With HSE, we obtain for CsNiO2 (I-42d) a unit cell volume (Z = 4) of 282.2 Å³.
With BEEF-vdW, we obtain for HfTi4SiN2 (P-6m2) a unit cell volume of 109.2 Å³ and a number of atoms in the cell of 8.
Calculations on Zr3HfS8 (C2/m) with GGA-PBE yield a unit cell volume of 490.6 Å³, a number of formula units Z of 2 and a volume per atom of 20.44 Å³.
Calculations on PdPtGeSi (Pmn21) with SevenNet-l3i5 (machine-learned potential) yield a unit cell volume of 128.7 Å³ and a number of formula units Z of 2.
With TM, we obtain for ScTaN2 (P63/mmc) a unit cell volume (8 atoms) of 86.11 Å³.
With r²SCAN, we obtain for Ca4Cu2SO5 (C2/m) a unit cell volume (Z = 2) of 361.1 Å³.
Calculations on SnZnCu2Se4 (I-42m) with PET-MAD-S 1.6 (machine-learned potential) yield a unit cell volume (Z = 2) of 371.0 Å³.
With PET-MAD-S 1.6 (machine-learned potential), we obtain for ordered BaS0.25Se0.75 (R-3m) a unit cell volume (hexagonal axes) of 855.0 Å³ and a number of atoms in the cell of 24.